Simulation summary

1. Sc2S (space group P4/nmm): r²SCAN unit cell volume (6 atoms) 123.4 Å³, volume per atom 20.56 Å³
2. KInF3 (space group #14): r²SCAN+rVV10 unit cell volume (Z = 4) 355.8 Å³
3. ScTlGeF6 (space group #149): PET-MAD-S 1.6 (machine-learned potential) unit cell volume 170.0 Å³, number of formula units Z 1
4. NaLa2TaS3O3 (space group #7): PBEsol volume of the unit cell (20 atoms) 381.0 Å³
5. La8Sb3Te4Se (space group #166): r²SCAN+rVV10 volume of the unit cell (hexagonal axes, 48 atoms) 1607 Å³
6. vanadium trifluoride oxide (space group #39): rev-vdW-DF2 (remark: doubtful) volume of the unit cell 253.9 Å³, number of formula units Z 4, volume per atom 12.69 Å³
7. ZrNbO4 (space group P-4m2): PBE volume of the conventional unit cell 66.82 Å³, number of atoms in the cell 6
8. SbSCl (space group P4/nmm): r²SCAN+D4 unit-cell volume 161.5 Å³, number of atoms in the cell 6
9. discandium carbide (space group #164): r²SCAN cell volume V 54.15 Å³, number of atoms in the cell 3
10. ScGeV2N2 (space group #194): r²SCAN unit cell volume 141.2 Å³, number of formula units Z 2
11. Li2NiP2 (space group #14): r²SCAN conventional cell volume (10 atoms) 135.2 Å³
12. Li2Ge4O9 (space group Pca21): r²SCAN conventional cell volume 686.4 Å³, number of formula units Z 4, volume per atom 11.44 Å³
13. SiSn (space group #221): vdW-DF-cx cell volume 41.67 Å³, number of formula units Z 1
14. AgIn3As2Se2 (space group #115): MS0 conventional cell volume (8 atoms) 227.1 Å³
15. Y3ScO (space group #221): r²SCAN+rVV10 unit-cell volume (Z = 1) 116.1 Å³
16. SrAu2In (space group #166): PBEsol unit cell volume (hexagonal axes) 294.1 Å³, number of atoms in the cell 12